Computed values

Compound	Space group	Functional	Result
Ti2Ta4Nb5	P-1	r2SCAN	stiffness coefficient c45 3.2 GPa; stiffness coefficient c46 5.5 GPa; stiffness coefficient c56 -3.0 GPa
Na2PtSe2	Cmc21	r2SCAN	stiffness coefficient c11 125 GPa; stiffness coefficient c12 23.7 GPa; stiffness coefficient c13 20.4 GPa; stiffness coefficient c22 49.6 GPa; stiffness coefficient c23 24.5 GPa; stiffness coefficient c33 47.1 GPa
C2Mn2Sr	I4/mmm	r2SCAN	stiffness coefficient c11 275 GPa; stiffness coefficient c12 88.3 GPa; stiffness coefficient c13 46.2 GPa; stiffness coefficient c33 197 GPa; stiffness coefficient c44 30.5 GPa; stiffness coefficient c66 139 GPa
Ca3HfO9Si2	P21/c	r2SCAN	stiffness coefficient c46 -0.4 GPa